Computed values

Task: estimate the PBEsol result for monoclinic SnGeSi4C4 (Cm, no. 8) (-1.2% biaxial strain in the (010) plane).
Answer: average volume per atom 12.8 A^3/atom

Q: What does r2SCAN+U give for Mn2FeO5 (Cmcm)?
A: The average volume per atom is 11.0 A^3/atom.

Task: estimate the r2SCAN result for monoclinic La2Al2Ge3 (C2/m, no. 12).
Answer: average volume per atom 23.9 A^3/atom

Q: What does r2SCAN give for monoclinic MnCo2Ni8 (C2/m, no. 12)?
A: The average volume per atom is 10.8 A^3/atom.

Q: What does r2SCAN give for ZnSiAsP (I212121)?
A: The average volume per atom is 20.1 A^3/atom.

Task: estimate the PET-OMAD-S (machine-learned potential) result for Al5Sn (Cmmm).
Answer: average volume per atom 17.9 A^3/atom

Task: estimate the r2SCAN+rVV10 result for a substitutionally disordered alloy of WS0.5Se1.5 (P6_3/mmc, no. 194).
Answer: average volume per atom 20.1 A^3/atom

Task: estimate the HSE06 result for Cs2MgSiS4 (I-42m).
Answer: average volume per atom 28.9 A^3/atom